Computed values

| Compound | Space group | System | Functional | Remark | Result |
|---|---|---|---|---|---|
| CaNiPN (100) | P4/nmm | t_film = 5.4 Å | LDA | - | D(E) averaged from about 0.2 eV below to about 0.2 eV above EF 0.329 states/eV per atom |
| Ag₂Al | Fm-3m | - | r²SCAN | - | D(E) averaged from about 0.2 eV below to about 0.2 eV above EF 0.378 states/eV per atom; mean carrier speed at the Fermi energy 12.30 10⁵ m/s; Voigt–Reuss–Hill shear modulus 12.09 GPa; Young's modulus E in the Hill approximation 34.56 GPa; elastic stiffness coefficient c11 94.67 GPa; elastic stiffness coefficient c12 75.37 GPa |
| Hf2Ge | I4/mcm | -3% uniaxial strain along [110] | r²SCAN | doubtful | D(E) averaged from about 0.2 eV below to about 0.2 eV above EF 0.362 states/eV per atom |
| BaZn₂Al | Cmcm | - | BEEF-vdW | - | D(E) averaged from about 0.2 eV below to about 0.2 eV above EF 0.571 states/eV per atom |
| ScAl₂Si (100) | I-4m2 | t_film = 5.8 Å | HISS | - | D(E) averaged from about 0.2 eV below to about 0.2 eV above EF 0.463 states/eV per atom |
| FeCo₂AlC | P4/mmm | (100) plane strained biaxially by -1% | revTPSS | - | D(E) averaged from about 0.2 eV below to about 0.2 eV above EF 0.503 states/eV per atom; electron spin polarization in an energy window around EF -4.18 %; largest atomic spin magnetic moment 0.554 μ_B |
| BaGa | P6₃/mmc | - | r²SCAN | - | D(E) averaged from about 0.2 eV below to about 0.2 eV above EF 1.006 states/eV per atom |
| MgSiCo₂ | Fm-3m | - | r2SCAN+SOC | - | D(E) averaged from about 0.2 eV below to about 0.2 eV above EF 0.447 states/eV per atom |